Computed values

1. AuHf3In2 (P4/mmm): r²SCAN absorption of a small sphere in water (400 to 700 nm) 16 μm²/μm³, absorption of a small sphere in water (700 to 1350 nm) 5.8 μm²/μm³
2. Y3Ir2PtSn3 (P-62m): r²SCAN absorption of a small sphere in water (400 to 700 nm) 12 μm²/μm³, absorption of a small sphere in water (700 to 1350 nm) 5.0 μm²/μm³
3. Au2Ga2Y (I4/mmm): r²SCAN absorption of a small sphere in water (400 to 700 nm) 23 μm²/μm³, absorption of a small sphere in water (700 to 1350 nm) 4.5 μm²/μm³
4. Au2LaSn3 (C2/m): r²SCAN absorption of a small sphere in water (400 to 700 nm) 14 μm²/μm³, absorption of a small sphere in water (700 to 1350 nm) 3.8 μm²/μm³
5. Co3IrTi4 (R-3m): r²SCAN absorption of a small sphere in water (400 to 700 nm) 7.5 μm²/μm³, absorption of a small sphere in water (700 to 1350 nm) 4.9 μm²/μm³
6. NiAs-type AlP (P63/mmc): r²SCAN absorption of a small sphere in water (400 to 700 nm) 5.1 μm²/μm³, absorption of a small sphere in water (700 to 1350 nm) 1.1 μm²/μm³
7. La6Mg23Bi (Fm-3m): r²SCAN absorption of a small sphere in water (400 to 700 nm) 19 μm²/μm³, absorption of a small sphere in water (700 to 1350 nm) 4.3 μm²/μm³
8. Ir2Mg5Rh (Pbam): r²SCAN absorption of a small sphere in water (400 to 700 nm) 21 μm²/μm³, absorption of a small sphere in water (700 to 1350 nm) 4.4 μm²/μm³
9. C3HfTi2 (Immm): r²SCAN absorption of a small sphere in water (400 to 700 nm) 13 μm²/μm³, absorption of a small sphere in water (700 to 1350 nm) 6.1 μm²/μm³
10. BaPt3Si (P4mm): r²SCAN absorption of a small sphere in water (400 to 700 nm) 16 μm²/μm³, absorption of a small sphere in water (700 to 1350 nm) 4.2 μm²/μm³
11. AuCu5Pd4 (P4/mmm): r²SCAN absorption of a small sphere in water (400 to 700 nm) 20 μm²/μm³, absorption of a small sphere in water (700 to 1350 nm) 4.6 μm²/μm³
12. hexagonal MnNiGe (P63/mmc): r²SCAN absorption of a small sphere in water (400 to 700 nm) 13 μm²/μm³, absorption of a small sphere in water (700 to 1350 nm) 4.8 μm²/μm³
13. Y3Ni2Si4 (C2/m): r²SCAN absorption of a small sphere in water (400 to 700 nm) 15 μm²/μm³, absorption of a small sphere in water (700 to 1350 nm) 6.2 μm²/μm³
14. AuSbO3 (C2/m): r²SCAN absorption of a small sphere in water (400 to 700 nm) 0.67 μm²/μm³, absorption of a small sphere in water (700 to 1350 nm) 0.26 μm²/μm³
15. Al9CaNi2 (I41/amd): r²SCAN absorption of a small sphere in water (400 to 700 nm) 12 μm²/μm³, absorption of a small sphere in water (700 to 1350 nm) 2.8 μm²/μm³
16. Ca2Cu6Ge5 (I4/mmm): r²SCAN absorption of a small sphere in water (400 to 700 nm) 25 μm²/μm³, absorption of a small sphere in water (700 to 1350 nm) 5.3 μm²/μm³
17. Hf4Ti3 (P63/m): r²SCAN absorption of a small sphere in water (400 to 700 nm) 12 μm²/μm³, absorption of a small sphere in water (700 to 1350 nm) 4.0 μm²/μm³
18. Ag2Mg8Pt (C2/m): r²SCAN absorption of a small sphere in water (400 to 700 nm) 14 μm²/μm³, absorption of a small sphere in water (700 to 1350 nm) 3.5 μm²/μm³
19. Cu3Se4 (C2/m): r²SCAN absorption of a small sphere in water (400 to 700 nm) 32 μm²/μm³, absorption of a small sphere in water (700 to 1350 nm) 6.0 μm²/μm³
20. Ca3Pd5Zn2 (P4/mbm): r²SCAN absorption of a small sphere in water (400 to 700 nm) 30 μm²/μm³, absorption of a small sphere in water (700 to 1350 nm) 5.5 μm²/μm³
21. yttrium palladium borocarbide (YPd2B2C) (I4/mmm): r²SCAN absorption of a small sphere in water (400 to 700 nm) 18 μm²/μm³, absorption of a small sphere in water (700 to 1350 nm) 11 μm²/μm³
22. MgPtZn (Cmcm): r²SCAN absorption of a small sphere in water (400 to 700 nm) 25 μm²/μm³, absorption of a small sphere in water (700 to 1350 nm) 3.7 μm²/μm³
23. AcAl3Pd2 (P6/mmm): r²SCAN absorption of a small sphere in water (400 to 700 nm) 21 μm²/μm³, absorption of a small sphere in water (700 to 1350 nm) 7.1 μm²/μm³
24. InNi2Sn4Y4 (C2/m): r²SCAN absorption of a small sphere in water (400 to 700 nm) 14 μm²/μm³, absorption of a small sphere in water (700 to 1350 nm) 5.1 μm²/μm³
25. Cu8Ge (I4/mmm): r²SCAN absorption of a small sphere in water (400 to 700 nm) 24 μm²/μm³, absorption of a small sphere in water (700 to 1350 nm) 1.7 μm²/μm³
26. Fe4Pt5 (I4/mmm): r²SCAN absorption of a small sphere in water (400 to 700 nm) 11 μm²/μm³, absorption of a small sphere in water (700 to 1350 nm) 3.9 μm²/μm³
27. BaCuLa2S4 (Cmcm): r2SCAN+rVV10 absorption of a small sphere in water (400 to 700 nm) 3.7 μm²/μm³, absorption of a small sphere in water (700 to 1350 nm) 12 μm²/μm³
28. AuIr4La2Sn3 (P-4m2): r²SCAN absorption of a small sphere in water (400 to 700 nm) 16 μm²/μm³, absorption of a small sphere in water (700 to 1350 nm) 4.9 μm²/μm³
29. IrLaO6Ra2 (Fm-3m): r²SCAN absorption of a small sphere in water (400 to 700 nm) 8.2 μm²/μm³, absorption of a small sphere in water (700 to 1350 nm) 0.56 μm²/μm³
30. Hf3N6NbZr2 (C2/m): r²SCAN absorption of a small sphere in water (400 to 700 nm) 40 μm²/μm³, absorption of a small sphere in water (700 to 1350 nm) 1.7 μm²/μm³
31. Ge2PtYb (Immm): r²SCAN absorption of a small sphere in water (400 to 700 nm) 16 μm²/μm³, absorption of a small sphere in water (700 to 1350 nm) 6.9 μm²/μm³
32. Y3SbTe2 (P-3m1): r2SCAN+rVV10 absorption of a small sphere in water (400 to 700 nm) 13 μm²/μm³, absorption of a small sphere in water (700 to 1350 nm) 22 μm²/μm³